{"compound": "FePdAl2", "space_group": "P4/mmm, tetragonal", "system": "double counting: fixed, bands: pbesol, kelvin: 600", "method": "PBEsol+DMFT at 600 K with a fixed double counting", "magnetic-ion share of the DMFT DOS at the gap edge where that share is smaller (0 if gapless or if a wide band sets the gap) [%]": 0.00}
{"compound": "TaMoN", "space_group": "P4/nmm, tetragonal", "method": "PBEsol+DMFT at 600 K", "magnetic-ion share of the DMFT DOS at the gap edge where that share is smaller (0 if gapless or if a wide band sets the gap) [%]": 0.00}
{"compound": "Li2FeO3", "space_group": "C2/c, monoclinic", "system": "double counting: following, bands: pbesol, kelvin: 600", "method": "PBEsol+DMFT at 600 K", "magnetic-ion share of the DMFT DOS at the gap edge where that share is smaller (0 if gapless or if a wide band sets the gap) [%]": 0.00}
{"compound": "Ta8Mn7In5", "space_group": "P4/mmm, tetragonal", "system": "double counting: fixed, bands: pbesol, kelvin: 600", "method": "PBEsol+DMFT at 600 K with a fixed double counting", "magnetic-ion share of the DMFT DOS at the gap edge where that share is smaller (0 if gapless or if a wide band sets the gap) [%]": 0.00}
{"compound": "NaSr3Ti2V2N8", "space_group": "P4mm, tetragonal", "system": "double counting: fixed, bands: r2scan, kelvin: 600", "method": "r2SCAN+DMFT at 600 K with a fixed double counting", "magnetic-ion share of the DMFT DOS at the gap edge where that share is smaller (0 if gapless or if a wide band sets the gap) [%]": 0.00}
{"compound": "Fe4CoPd6Pt7", "space_group": "Pmm2, orthorhombic", "system": "double counting: fixed, kelvin: 600", "method": "r2SCAN+DMFT at 600 K with a fixed double counting", "magnetic-ion share of the DMFT DOS at the gap edge where that share is smaller (0 if gapless or if a wide band sets the gap) [%]": 0.00}
{"compound": "V2CrC2", "space_group": "I4/mmm, tetragonal", "system": "u: 6.0, j: 0.45, double counting: fixed, bands: pbesol, kelvin: 600", "method": "PBEsol+DMFT at 600 K with U = 6 eV, J = 0.45 eV and a fixed double counting", "magnetic-ion share of the DMFT DOS at the gap edge where that share is smaller (0 if gapless or if a wide band sets the gap) [%]": 0.00}
{"compound": "La6FeRu", "space_group": "P21/m, monoclinic", "system": "double counting: fixed, bands: r2scan, kelvin: 600", "method": "r2SCAN+DMFT at 600 K with a fixed double counting", "magnetic-ion share of the DMFT DOS at the gap edge where that share is smaller (0 if gapless or if a wide band sets the gap) [%]": 0.00}
{"compound": "LaNb2O6", "space_group": "Pnma, orthorhombic", "system": "double counting: following, bands: pbesol, kelvin: 600", "method": "PBEsol+DMFT at 600 K", "magnetic-ion share of the DMFT DOS at the gap edge where that share is smaller (0 if gapless or if a wide band sets the gap) [%]": 0.00}